{"formula": "Tb2MgGe2", "sg": "No. 127", "xc": "r²SCAN", "cell volume (10 atoms) [Å³]": 224.5}
{"formula": "MoSeTe", "sg": "No. 160", "xc": "vdW-DF2", "cell volume (hexagonal axes) [Å³]": 238.2, "number of formula units Z": 3, "volume per atom [Å³]": 26.47}
{"formula": "AlIn2P2As", "sg": "No. 8", "xc": "GGA-PBEsol", "cell volume (24 atoms) [Å³]": 585.8, "volume per atom [Å³]": 24.41}
{"formula": "WMoO6", "sg": "Pm", "xc": "rVV10", "cell volume (8 atoms) [Å³]": 102.9}